First-principles data

crystal, space group, method, result
natroxalate (NaCO₂), -, DFT-r2SCAN, unit-cell volume 184.9 Å³; number of formula units Z 4
tetragonal SnBaNa₂O₄, I4̄2m, DFT-PBEsol, unit-cell volume (16 atoms) 253.4 Å³
K2SnSeTe, P21/m, DFT-HSE06, unit-cell volume 398.6 Å³; number of formula units Z 2; volume per atom 39.86 Å³
orthorhombic MgAg₂GeS₂Te₂, Fmm2, BEEF-vdW, unit-cell volume (Z = 4) 901.0 Å³
monoclinic WSnO₅, C2, MACE-MPA-0 (machine-learned potential), unit-cell volume (Z = 4) 347.9 Å³
monoclinic HfScS₃, P2₁/m, DFT-r2SCAN, unit-cell volume 209.8 Å³; number of atoms in the cell 10
orthorhombic Na₄P₂Se₆, Cmce, r2SCAN+rVV10, unit-cell volume 1226 Å³; number of formula units Z 4; volume per atom 25.54 Å³
trigonal GeI, P3̄m1, r2SCAN+rVV10, unit-cell volume 134.4 Å³; number of atoms in the cell 4